Calculated properties

At the r2SCAN meta-GGA level, O4SiTi in F-43m shows an E_f of -3.13 eV per atom.

According to r2SCAN meta-GGA, Be5ZnZr3 in P-6m2 has an E_f of -0.20 eV per atom.